Li-Mn-Sn compound Li3Mn3Sn2 in C2/m by r²SCAN => conventional cell volume 271.8 Å³, number of atoms in the cell 16, volume per atom 16.99 Å³
Ag4TeSe5 in I4/m by GGA-PBEsol => volume of the conventional unit cell 418.1 Å³, number of atoms in the cell 20, volume per atom 20.90 Å³
Sr-La-Zn-In compound SrLaZn3In in P3m1 by MACE-MPA-0 (machine-learned potential) => cell volume V (6 atoms) 155.6 Å³
C20H12FeN8Pd in P-1 by r²SCAN+rVV10 => volume of the unit cell 451.5 Å³, number of formula units Z 1
MgCaO2 in Ama2 by GGA-PBE => cell volume V 495.6 Å³, number of atoms in the cell 32
Hf3Zr2O4N in R3m by SevenNet-l3i5 (machine-learned potential) => cell volume (hexagonal axes, Z = 3) 368.3 Å³, volume per atom 12.28 Å³
Sr2MnSbO6 in C2/m by r²SCAN+U => conventional cell volume 251.0 Å³, number of formula units Z 2, volume per atom 12.55 Å³
CoNi3In12 in Amm2 by GGA-PBEsol => conventional cell volume 655.5 Å³, number of formula units Z 2, volume per atom 20.49 Å³
lithium actinium neptunium sulfide (LiAc2NpS5) in Cmc21 by r²SCAN => volume of the conventional unit cell (36 atoms) 884.2 Å³
Ni2GeS4 in I-42m by r²SCAN => unit-cell volume 260.5 Å³, number of formula units Z 2
titanium ruthenium germanide (Ti3Ru4Ge4) in Immm by r²SCAN => unit cell volume (Z = 2) 340.5 Å³, volume per atom 15.48 Å³
Nb-Ni-Sn compound NbNi12Sn3 in P4/mmm by r²SCAN => conventional cell volume 198.6 Å³, number of formula units Z 1, volume per atom 12.41 Å³
titanium iridium rhodium antimonide (Ti4Ir3RhSb4) in P-43m by GGA-PBEsol => unit-cell volume 226.6 Å³, number of atoms in the cell 12, volume per atom 18.88 Å³
Mg-Au-Bi compound Mg6AuBi2 in P-62m by r²SCAN => cell volume V (9 atoms) 210.2 Å³
hexagonal Dy(OH)3 in P63/m by r²SCAN => unit cell volume 119.4 Å³, number of formula units Z 2
Cu2In2SiGeSe8 in C2 by r²SCAN => conventional cell volume 713.1 Å³, number of formula units Z 2